{"compound": "Zn₂In₂NbN₅", "space_group": "#33", "method": "DFT (r2SCAN)", "net moment [μB/formula unit]": 0.00}
{"compound": "Li3CeBr6", "space_group": "C2", "method": "r2SCAN+U", "net moment [μB/formula unit]": 1.0}
{"compound": "α-CdUO₄", "method": "r2SCAN+rVV10", "net moment [μB/formula unit]": 0.00}
{"compound": "Li₂HoYTe₄", "space_group": "#156", "method": "r2SCAN+rVV10", "remark": "4f moments left out", "net moment [μB/formula unit]": 0.00}
{"compound": "Pm6CuS5", "space_group": "C2/m", "method": "DFT (r2SCAN)", "remark": "4f moments left out", "net moment [μB/formula unit]": 0.00}
{"compound": "chalcopyrite CuFeS₂", "method": "revPBE+D3", "remark": "D3 may have made this false; in its own antiferromagnetic order", "net moment [μB/formula unit]": 0.00}
{"compound": "Cs₂Ga₆Ge₃Te₁₄", "space_group": "#164", "method": "r2SCAN+rVV10", "net moment [μB/formula unit]": 0.00}
{"compound": "Ni3Ga", "space_group": "Pm-3m", "method": "DFT (PBEsol)", "net moment [μB/formula unit]": 0.78}
{"compound": "O-phase Ti₂NbAl", "method": "DFT (r2SCAN)", "net moment [μB/formula unit]": 0.00}
{"compound": "cubic Mn₂O₃", "method": "AM05", "net moment [μB/formula unit]": 8.0}
{"compound": "FeWF₆", "space_group": "#2", "method": "r2SCAN+U", "net moment [μB/formula unit]": 2.0}
{"compound": "Ba₄GaSn", "space_group": "#2", "method": "DFT (r2SCAN)", "net moment [μB/formula unit]": 0.93}